Computed values

Within PET-OMat-S (machine-learned potential), Ba2OsP2 (space group I4/mmm) is found to have a volume of the conventional unit cell of 319.3 Å³ and a number of formula units Z of 2.

Within r²SCAN, LiAlS2 (space group I-42d) is found to have a unit-cell volume (Z = 4) of 317.0 Å³ and a volume per atom of 19.81 Å³.

Sc2NiZn (space group Amm2) was studied in GGA-PBEsol, where its unit cell volume (Z = 2) equals 137.6 Å³.

Within r²SCAN, Ca2Y2O5 (space group Pnma) is found to have a unit cell volume (36 atoms) of 508.7 Å³.